First-principles data

[DFT (r2SCAN)] orthorhombic LaY3Al2 (#26): single-crystal elastic constant C11 = 86.9 GPa, single-crystal elastic constant C12 = 52.0 GPa, single-crystal elastic constant C13 = 30.4 GPa, single-crystal elastic constant C22 = 81.2 GPa, single-crystal elastic constant C23 = 29.0 GPa, single-crystal elastic constant C33 = 75.6 GPa
[DFT (r2SCAN)] rhombohedral Rh3Se8 (#148): single-crystal elastic constant C15 = 0.4 GPa
[DFT (r2SCAN)] orthorhombic YAu3 (#59): single-crystal elastic constant C11 = 164 GPa, single-crystal elastic constant C12 = 80.4 GPa, single-crystal elastic constant C13 = 92.6 GPa, single-crystal elastic constant C22 = 127 GPa, single-crystal elastic constant C23 = 104 GPa, single-crystal elastic constant C33 = 184 GPa
[DFT (r2SCAN)] BaLaF5 (C2/c): single-crystal elastic constant C11 = 113 GPa, single-crystal elastic constant C12 = 38.2 GPa, single-crystal elastic constant C13 = 54.3 GPa, single-crystal elastic constant C22 = 115 GPa, single-crystal elastic constant C23 = 49.4 GPa, single-crystal elastic constant C33 = 84.5 GPa
[DFT (r2SCAN)] orthorhombic Y5AsS4 (#71): single-crystal elastic constant C11 = 160 GPa, single-crystal elastic constant C12 = 29.1 GPa, single-crystal elastic constant C13 = 93.9 GPa, single-crystal elastic constant C22 = 233 GPa, single-crystal elastic constant C23 = 27.5 GPa, single-crystal elastic constant C33 = 163 GPa
[DFT (r2SCAN)] monoclinic Ba2BiO4 (#5): single-crystal elastic constant C11 = 164 GPa, single-crystal elastic constant C12 = 64.3 GPa, single-crystal elastic constant C13 = 63.6 GPa, single-crystal elastic constant C22 = 121 GPa, single-crystal elastic constant C23 = 71.6 GPa, single-crystal elastic constant C33 = 122 GPa
[r2SCAN+rVV10] monoclinic Fe2NbS3 (#11): single-crystal elastic constant C11 = 42.5 GPa, single-crystal elastic constant C12 = 17.8 GPa, single-crystal elastic constant C13 = 32.0 GPa, single-crystal elastic constant C22 = 99.3 GPa, single-crystal elastic constant C23 = 25.7 GPa, single-crystal elastic constant C33 = 97.1 GPa
[DFT (r2SCAN)] Mg3PtZn (Pmmn): single-crystal elastic constant C11 = 127 GPa, single-crystal elastic constant C12 = 38.5 GPa, single-crystal elastic constant C13 = 65.1 GPa, single-crystal elastic constant C22 = 91.1 GPa, single-crystal elastic constant C23 = 49.4 GPa, single-crystal elastic constant C33 = 105 GPa